Al2 Cu1 Ga1 Ir2 Ti3 (Amm2) was studied in SevenNet-l3i5 (machine-learned potential), where its cell volume equals 268.2 Å³ and its number of formula units Z equals 2.
Al2 Cu1 Ru1 (P4/mmm) was studied in PBE, where its cell volume V (4 atoms) equals 54.10 Å³.
Within SevenNet-0 (machine-learned potential), Ge1 N4 Sn2 (R3m) is found to have a unit-cell volume (hexagonal axes, 42 atoms) of 529.7 Å³.
Ga2 Mn1 Ni1 Zn4 (P4/mmm) was studied in r²SCAN (remark: not the ground state), where its unit cell volume equals 113.4 Å³, its number of formula units Z equals 1 and its volume per atom equals 14.17 Å³.
Within PBEsol, Ba8 H8 Se1 Te3 (C2/m) is found to have a unit cell volume (40 atoms) of 1000 Å³ and a volume per atom of 25.00 Å³.
Within BEEF-vdW, Al1 Ga1 O6 W1 (P-31c) is found to have a cell volume V of 185.8 Å³, a number of formula units Z of 2 and a volume per atom of 10.32 Å³.
Mo1 O6 Tl2 (P-31m) was studied in PET-OMat-S (machine-learned potential), where its unit-cell volume (Z = 1) equals 119.2 Å³.
Within r²SCAN, Ni1 Pt2 Ti1 (P4/mmm) is found to have a volume of the conventional unit cell of 55.64 Å³ and a number of formula units Z of 1.
B1 Cr6 Ni2 Ru4 (Fd-3m) was studied in PBE, where its unit-cell volume (Z = 8) equals 1276 Å³ and its volume per atom equals 12.27 Å³.
Co4SiGe (P4/mmm) was studied in HISS (remark: doubtful: the cells may be in different spin or electronic states, so their differences needn't come from the stated change), where its volume of the conventional unit cell (6 atoms) equals 90.73 Å³.
Within MACE-MPA-0 (machine-learned potential), Ni2Si (Pnma) is found to have a unit cell volume of 131.4 Å³ and a number of atoms in the cell of 12.
Within r²SCAN, Br6 Rb2 Re1 (Fm-3m) (remark: not the ground state) is found to have a unit cell volume (Z = 4) of 1189 Å³.
L21 HfMnRh₂ was studied in r²SCAN, where its unit cell volume equals 250.1 Å³ and its number of formula units Z equals 4.
ordered NaCd₀.₅Zn₀.₅F₃ (R-3) was studied in r²SCAN, where its unit cell volume (hexagonal axes, 30 atoms) equals 405.9 Å³ and its volume per atom equals 13.53 Å³.
Hf4 Ru1 (I4/m) was studied in r²SCAN, where its conventional cell volume (Z = 2) equals 199.9 Å³.
Within r²SCAN, Co2CuAl3 (P4/mmm) is found to have a unit cell volume (6 atoms) of 70.70 Å³.
Ca1 Sn9 Y2 (P4/mmm) was studied in r²SCAN, where its cell volume equals 313.4 Å³ and its number of formula units Z equals 1.
Hg1 Na1 (P6₃/mmc) was studied in r²SCAN, where its unit-cell volume (Z = 4) equals 213.8 Å³ and its volume per atom equals 26.73 Å³.
Within vdW-DF3-opt1, Ge4 S7 Te1 (Pm) is found to have a unit cell volume of 249.1 Å³ and a number of formula units Z of 1.
Within r²SCAN, Ag2ScAlO4 (P2/m) is found to have a unit cell volume (Z = 1) of 98.88 Å³ and a volume per atom of 12.36 Å³.
La1 Pd2 Pt3 (P6/mmm) was studied in LDA, where its volume of the unit cell (6 atoms) equals 106.1 Å³.
Cr1 O3 Tl1 (R3c) was studied in r²SCAN+U+rVV10, where its unit cell volume (hexagonal axes) equals 333.0 Å³ and its number of formula units Z equals 6.
Se3 W1 (C2/m) was studied in PBEsol, where its unit cell volume equals 719.9 Å³ and its number of atoms in the cell equals 32.
Within LDA, A15 Cr₃Pt (Pm-3n) is found to have a conventional cell volume of 96.29 Å³, a number of formula units Z of 2 and a volume per atom of 12.04 Å³.